Computed values

1. tetragonal Nb3P in #82: r2SCAN, harmonic ratio of the frequencies just above and just below the lowest phonon gap in r2SCAN (1 for a gapless spectrum) 1.21, zero-point energy (r2SCAN) 38.8 meV/atom, vibrational contribution to the entropy at 298 K using the r²SCAN functional 113.2 J/(mol K)
2. Ga4GeSb2Te in I-42m: r2SCAN+rVV10, harmonic ratio of the frequencies just above and just below the lowest phonon gap in r2SCAN (1 for a gapless spectrum) 1.07, zero-point energy (r2SCAN) 27.9 meV/atom, vibrational contribution to the entropy at 298 K using the r²SCAN functional 300.0 J/(mol K)